Simulation summary

## K₂GaF₅ [C2/m, no. 12]
r2SCAN results
electron DOS effective mass: 0.60 m_e
conduction band effective density of states N_c at 300 K: 1.2e+19 cm⁻³
energy offset of the second conduction band from the first: 2.82 eV
effective mass of a hole (m*_h): 8.4 m_e
valence-band density-of-states effective mass: 12 m_e
VB effective density of states at 300 K: 1e+21 cm⁻³

## Ni₇GaP₂ [I4/mmm, no. 139]
r2SCAN results
atomic volume: 11 A^3/atom